Calculated properties

## Zn3B7O13Cl in R3c
r2SCAN meta-GGA results
NLO coefficient d_powder: 0.68 pm/V
maximum SHG coefficient d for parallel pump and harmonic polarizations: 0.95 pm/V
Miller δ: 0.074 pm/V

## Cd2Ge2AsP3 in C2
r2SCAN meta-GGA results
NLO coefficient d_powder: 135 pm/V
maximum SHG coefficient d for parallel pump and harmonic polarizations: 186 pm/V
Miller δ: 0.115 pm/V

## Mg₃TeSe₂ in Cc
r2SCAN meta-GGA results
NLO coefficient d_powder: 4.32 pm/V
maximum SHG coefficient d for parallel pump and harmonic polarizations: 6.11 pm/V
Miller δ: 0.097 pm/V

## ordered CuIn₀.₅Al₀.₅SeS in P1
r2SCAN meta-GGA results
NLO coefficient d_powder: 24.5 pm/V
maximum SHG coefficient d for parallel pump and harmonic polarizations: 50.6 pm/V
Miller δ: 0.083 pm/V

## W2MoS6 in P3m1
r2SCAN meta-GGA results
NLO coefficient d_powder: 0.75 pm/V
maximum SHG coefficient d for parallel pump and harmonic polarizations: 0.97 pm/V
Miller δ: 0.001 pm/V

## WO₂(SeO₃) in Cc
r2SCAN meta-GGA results
NLO coefficient d_powder: 10.7 pm/V
maximum SHG coefficient d for parallel pump and harmonic polarizations: 18.9 pm/V
Miller δ: 0.267 pm/V

## LaBi₅O₉ in Cm
r2SCAN meta-GGA results
NLO coefficient d_powder: 13.7 pm/V
maximum SHG coefficient d for parallel pump and harmonic polarizations: 17.1 pm/V
Miller δ: 0.135 pm/V

## silver thioaluminate (AgAlS₂) in P3m1
r2SCAN meta-GGA results
NLO coefficient d_powder: 8.23 pm/V
maximum SHG coefficient d for parallel pump and harmonic polarizations: 10.9 pm/V
Miller δ: 0.042 pm/V